Simulation summary

Calculations on amorphous SiO2 with an AlRe overlayer with r²SCAN (remark: a learned potential made the glass) yield a Φ_m,eff of 3.755 eV, a work function of the separated electrode of 4.183 eV and a rigid work of separation of 0.742 J/m2.
Calculations on amorphous ZrO2 with a largely disordered CdSc overlayer, interfacial oxygen 2 nm⁻² with r²SCAN (remark: a learned potential made the glass; this method failed its lab check) yield a Φ_m,eff of 3.441 eV.
Calculations on amorphous Al2O3 with a Sn3Cr overlayer with r²SCAN (remark: a learned potential made the glass; this method failed a lab check: effective work function on HfO₂) yield a Φ_m,eff of 4.234 eV.
Calculations on amorphous Al2O3 with a largely disordered BeHf overlayer, interfacial oxygen 2 nm⁻² with r²SCAN (remark: a learned potential made the glass; this method failed its lab check) yield a Φ_m,eff of 3.663 eV.
With r²SCAN, we obtain for crystalline Ta3TiN4 on amorphous Al2O3 with 7 O/nm² between them (remark: a learned potential made the glass; this method failed its lab check) a Φ_m,eff of 5.275 eV.
With r²SCAN, we obtain for HfY on amorphous ZrO2 (remark: a learned potential made the glass; this method failed a lab check: effective work function on HfO₂) a Φ_m,eff of 3.639 eV.
Calculations on TiV on amorphous HfO2 with r²SCAN (remark: a learned potential made the glass; this method failed a lab check: effective work function on HfO₂) yield a Φ_m,eff of 3.70 eV.
With r²SCAN, we obtain for amorphous Al2O3 with a crystalline AlNb overlayer, interfacial oxygen 4.5 nm⁻² (remark: a learned potential made the glass; this method failed its lab check) a Φ_m,eff of 3.911 eV.